## K2PdAt4 (P4/mmm)
HSE06 hybrid DFT results
computed minimum direct band gap: 1.44 eV
computed band-gap energy (incl. SOC): 0.66 eV
computed direct band gap with SOC: 1.22 eV

## Tl5At2F3 (C2/m)
HSE06 hybrid DFT results
computed minimum direct band gap: 2.54 eV
computed band-gap energy (incl. SOC): 1.55 eV
computed direct band gap with SOC: 2.01 eV